First-principles data

formula	symmetry	method	result
LiZn3Sc8Ni4	I4/mmm	DFT (PBEsol)	unit cell volume 536.0 Å³; number of atoms in the cell 32
MgZnGe2As4	I-4	DFT-LDA	unit cell volume 368.9 Å³; number of formula units Z 2
ZrNBr	R-3m	MACE-MPA-0+D3(BJ) (machine-learned potential)	unit cell volume (hexagonal axes) 347.0 Å³; number of formula units Z 6
orthorhombic CdHg2S4Zn	#42	SevenNet-0 (machine-learned potential)	unit cell volume 802.2 Å³; number of atoms in the cell 32; volume per atom 25.07 Å³
KInC2O6	R-3	PET-MAD-S 1.6 (machine-learned potential)	unit cell volume (hexagonal axes) 394.5 Å³; number of formula units Z 3
hexagonal TaZn3	#194	DFT (PBEsol)	unit cell volume 231.3 Å³; number of formula units Z 4
orthorhombic B3InN4	#25	PBE+D3(BJ)	unit cell volume (Z = 1) 91.24 Å³
monoclinic Fe3S4Ti2	#8	DFT (PBEsol)	unit cell volume 251.3 Å³; number of formula units Z 2